First-principles data

body-centered cubic vanadium was studied in GGA-PBEsol, where its cell volume V equals 25.87 Å³ and its number of atoms in the cell equals 2. ZrCo7 [Fm-3m] was studied in GGA-PBEsol, where its volume of the unit cell equals 365.9 Å³ and its number of atoms in the cell equals 32. Sc4InN5 [R-3m] was studied in r2SCAN+rVV10, where its unit cell volume (hexagonal axes) equals 346.8 Å³ and its number of formula units Z equals 3. Within r2SCAN+rVV10, Cs3Mg2Cl7 [I4/mmm, #139] is found to have a unit cell volume of 684.7 Å³ and a number of atoms in the cell of 24.